DFT results

compound; space group; theory; result
TiIrZnAl; F-43m; r²SCAN; "minimum Ir–Al interatomic distance 2.65 Å; minimum Ti–Ir interatomic distance 2.65 Å; minimum Ti–Zn interatomic distance 2.65 Å"
Na2MgMnCl6; R3; r²SCAN+U; "minimum Mg–Cl interatomic distance 2.49 Å; minimum Mn–Cl interatomic distance 2.52 Å; minimum Na–Cl interatomic distance 2.73 Å"